{"formula": "amorphous Sb22As18Se60", "xc": "r²SCAN+rVV10", "remark": "a learned potential made the glass", "phonon heat capacity Cv(500 K) in the harmonic approximation [kJ/(kg K)]": 0.280, "phonon heat capacity Cv(600 K) in the harmonic approximation [kJ/(kg K)]": 0.282}
{"formula": "amorphous Sb16Te69Se15", "xc": "r²SCAN+rVV10", "remark": "a learned potential made the glass", "phonon heat capacity Cv(100 K) in the harmonic approximation [kJ/(kg K)]": 0.176, "phonon heat capacity Cv(150 K) in the harmonic approximation [kJ/(kg K)]": 0.192, "phonon heat capacity Cv(200 K) in the harmonic approximation [kJ/(kg K)]": 0.199, "phonon heat capacity Cv(250 K) in the harmonic approximation [kJ/(kg K)]": 0.202, "phonon heat capacity Cv(300 K) in the harmonic approximation [kJ/(kg K)]": 0.204, "phonon heat capacity Cv(400 K) in the harmonic approximation [kJ/(kg K)]": 0.206}
{"formula": "amorphous Ge6Se49Te45", "xc": "r²SCAN+rVV10", "remark": "a learned potential made the glass", "phonon heat capacity Cv(100 K) in the harmonic approximation [kJ/(kg K)]": 0.194, "phonon heat capacity Cv(150 K) in the harmonic approximation [kJ/(kg K)]": 0.219, "phonon heat capacity Cv(200 K) in the harmonic approximation [kJ/(kg K)]": 0.231, "phonon heat capacity Cv(250 K) in the harmonic approximation [kJ/(kg K)]": 0.237, "phonon heat capacity Cv(300 K) in the harmonic approximation [kJ/(kg K)]": 0.240, "phonon heat capacity Cv(400 K) in the harmonic approximation [kJ/(kg K)]": 0.243}
{"formula": "amorphous Ag25Sb25Te50", "xc": "r²SCAN+rVV10", "remark": "a learned potential made the glass", "phonon heat capacity Cv(100 K) in the harmonic approximation [kJ/(kg K)]": 0.176, "phonon heat capacity Cv(150 K) in the harmonic approximation [kJ/(kg K)]": 0.191, "phonon heat capacity Cv(200 K) in the harmonic approximation [kJ/(kg K)]": 0.197, "phonon heat capacity Cv(250 K) in the harmonic approximation [kJ/(kg K)]": 0.200, "phonon heat capacity Cv(300 K) in the harmonic approximation [kJ/(kg K)]": 0.202, "phonon heat capacity Cv(400 K) in the harmonic approximation [kJ/(kg K)]": 0.203}
{"formula": "amorphous 31.2Ga2O3·25In2O3·43.8ZnO", "xc": "r²SCAN+rVV10", "remark": "a learned potential made the glass", "phonon heat capacity Cv(100 K) in the harmonic approximation [kJ/(kg K)]": 0.198, "phonon heat capacity Cv(150 K) in the harmonic approximation [kJ/(kg K)]": 0.285, "phonon heat capacity Cv(200 K) in the harmonic approximation [kJ/(kg K)]": 0.352, "phonon heat capacity Cv(250 K) in the harmonic approximation [kJ/(kg K)]": 0.401, "phonon heat capacity Cv(300 K) in the harmonic approximation [kJ/(kg K)]": 0.436, "phonon heat capacity Cv(400 K) in the harmonic approximation [kJ/(kg K)]": 0.482}
{"formula": "amorphous W71Mg29", "xc": "r2SCAN", "remark": "a learned potential made the glass; the alloy has partly unmixed; some cells are partly ordered", "phonon heat capacity Cv(100 K) in the harmonic approximation [kJ/(kg K)]": 0.118, "phonon heat capacity Cv(150 K) in the harmonic approximation [kJ/(kg K)]": 0.146, "phonon heat capacity Cv(200 K) in the harmonic approximation [kJ/(kg K)]": 0.160, "phonon heat capacity Cv(250 K) in the harmonic approximation [kJ/(kg K)]": 0.167, "phonon heat capacity Cv(300 K) in the harmonic approximation [kJ/(kg K)]": 0.171, "phonon heat capacity Cv(400 K) in the harmonic approximation [kJ/(kg K)]": 0.175}
{"formula": "amorphous Al0.49Si0.33B0.18O0.85N0.543", "xc": "r²SCAN+rVV10", "remark": "a learned potential made the glass", "phonon heat capacity Cv(100 K) in the harmonic approximation [kJ/(kg K)]": 0.218, "phonon heat capacity Cv(150 K) in the harmonic approximation [kJ/(kg K)]": 0.385, "phonon heat capacity Cv(200 K) in the harmonic approximation [kJ/(kg K)]": 0.535, "phonon heat capacity Cv(250 K) in the harmonic approximation [kJ/(kg K)]": 0.663, "phonon heat capacity Cv(300 K) in the harmonic approximation [kJ/(kg K)]": 0.768, "phonon heat capacity Cv(400 K) in the harmonic approximation [kJ/(kg K)]": 0.924}
{"formula": "amorphous Fe83P10C7", "xc": "r2SCAN", "remark": "a learned potential made the glass; some cells are partly ordered", "phonon heat capacity Cv(100 K) in the harmonic approximation [kJ/(kg K)]": 0.244, "phonon heat capacity Cv(150 K) in the harmonic approximation [kJ/(kg K)]": 0.338, "phonon heat capacity Cv(200 K) in the harmonic approximation [kJ/(kg K)]": 0.391, "phonon heat capacity Cv(250 K) in the harmonic approximation [kJ/(kg K)]": 0.422, "phonon heat capacity Cv(300 K) in the harmonic approximation [kJ/(kg K)]": 0.442, "phonon heat capacity Cv(400 K) in the harmonic approximation [kJ/(kg K)]": 0.464}
{"formula": "amorphous Co73Zr15Ni12", "xc": "r2SCAN", "remark": "a learned potential made the glass; some cells are partly ordered", "phonon heat capacity Cv(500 K) in the harmonic approximation [kJ/(kg K)]": 0.381, "phonon heat capacity Cv(600 K) in the harmonic approximation [kJ/(kg K)]": 0.384}
{"formula": "amorphous Ge23Sb18Se41Te18", "xc": "r²SCAN+rVV10", "remark": "a learned potential made the glass", "phonon heat capacity Cv(500 K) in the harmonic approximation [kJ/(kg K)]": 0.261, "phonon heat capacity Cv(600 K) in the harmonic approximation [kJ/(kg K)]": 0.263}